DFT results

Hf4Nb5B2C8 in R-3m was studied in DFT-r2SCAN, where its cell volume (hexagonal axes, 57 atoms) equals 649.2 Å³.

TaNbC2 in P-6 was studied in PET-MAD-S 1.6 (machine-learned potential), where its cell volume equals 146.6 Å³ and its number of formula units Z equals 3.

Hf6TiMnPd4 in I4mm was studied in DFT-r2SCAN (remark: not the ground state; doubtful), where its cell volume equals 441.1 Å³, its number of formula units Z equals 2 and its volume per atom equals 18.38 Å³.

Within DFT-r2SCAN, SrTiO2(TeO3) in P-1 is found to have a cell volume of 231.5 Å³, a number of formula units Z of 2 and a volume per atom of 14.47 Å³.

Within DFT-r2SCAN, cubic double perovskite Sr2CrReO6 is found to have a cell volume (40 atoms) of 476.0 Å³ and a volume per atom of 11.90 Å³.

Mn7FeNi8 in Fmmm was studied in PET-OMat-S (machine-learned potential), where its cell volume equals 785.5 Å³, its number of formula units Z equals 4 and its volume per atom equals 12.27 Å³.

Within DFT (LDA), Ag3AsO4 in P-43n is found to have a cell volume (Z = 2) of 217.8 Å³ and a volume per atom of 13.61 Å³.

Cu2NiSnS4 in I-4 was studied in SevenNet-l3i5 (machine-learned potential), where its cell volume equals 310.8 Å³ and its number of formula units Z equals 2.

Within MACE-MPA-0 (machine-learned potential), Ga3AlPBi3 in Pmm2 is found to have a cell volume of 235.0 Å³ and a number of formula units Z of 1.

Within DFT-PBE, UFe4Al8 in I4/mmm is found to have a cell volume (Z = 2) of 378.8 Å³ and a volume per atom of 14.57 Å³.

Within DFT-r2SCAN, CsHgBrI2 in P2_1/m is found to have a cell volume of 470.6 Å³, a number of atoms in the cell of 10 and a volume per atom of 47.06 Å³.

Within PET-OMAD-S (machine-learned potential), LuAg2 in I4/mmm is found to have a cell volume (6 atoms) of 118.3 Å³.

Mg4Te7O in R3 was studied in DFT-PBEsol, where its cell volume (hexagonal axes) equals 939.9 Å³ and its number of atoms in the cell equals 36.

In2Ga2P3Sb in Amm2 was studied in PBE0, where its cell volume (16 atoms) equals 398.2 Å³ and its volume per atom equals 24.89 Å³.

Within DFT-r2SCAN, Ru5Ni2Sn4 in P3m1 is found to have a cell volume of 178.0 Å³ and a number of formula units Z of 1.

Within DFT-PBEsol, Ga2AlNAs2 in Cm is found to have a cell volume of 217.7 Å³ and a number of atoms in the cell of 12.

Within MACE-MPA-0 (machine-learned potential), KBiHf2O6 in I-42m is found to have a cell volume (Z = 2) of 275.5 Å³.

AlBAs2 in Amm2 was studied in r2SCAN+rVV10, where its cell volume (Z = 6) equals 437.7 Å³.

WCo in Pmma was studied in DFT-PBEsol, where its cell volume (4 atoms) equals 50.90 Å³.

CsIn2PuCl6 in C2 was studied in r2SCAN+U, where its cell volume (Z = 2) equals 761.8 Å³ and its volume per atom equals 38.09 Å³.

Within DFT-r2SCAN, La2Ni3IrGe4 in P4mm is found to have a cell volume (Z = 1) of 176.1 Å³ and a volume per atom of 17.61 Å³.

Ti2SiO in R3m was studied in HSE12, where its cell volume (hexagonal axes) equals 144.0 Å³ and its number of atoms in the cell equals 12.

RbLiCl2 in P4/nmm was studied in PET-MAD-S 1.6 (machine-learned potential), where its cell volume equals 208.8 Å³ and its number of formula units Z equals 2.

PbGe in F-43m was studied in DFT-PBEsol, where its cell volume (Z = 4) equals 256.0 Å³ and its volume per atom equals 32.00 Å³.

Within r2SCAN+rVV10, Ca5Bi3H in P6_3/mcm is found to have a cell volume (Z = 2) of 496.6 Å³ and a volume per atom of 27.59 Å³.

K2S2O6 in P6_3mc was studied in DFT-PBE, where its cell volume (20 atoms) equals 364.2 Å³.

Within DFT-r2SCAN, CuGaBr4 in C2 is found to have a cell volume (12 atoms) of 357.9 Å³.

In4Bi2SeS7 in Cm was studied in DFT-r2SCAN, where its cell volume equals 741.5 Å³, its number of formula units Z equals 2 and its volume per atom equals 26.48 Å³.

Within HSE06+D3, SiF4 in I-43m (remark: doubtful: two programs disagree under rev-vdW-DF2) is found to have a cell volume (10 atoms) of 159.7 Å³.

Y3Au3Ag3Al2Ga in Imm2 was studied in DFT-HSE06, where its cell volume (Z = 2) equals 472.7 Å³.

Within PET-OMat-S (machine-learned potential), Cd2Zn3S4Se in Imm2 is found to have a cell volume of 462.2 Å³ and a number of atoms in the cell of 20.

Within rVV10, RaGa2Br6 in R3 is found to have a cell volume (hexagonal axes) of 972.3 Å³ and a number of atoms in the cell of 27.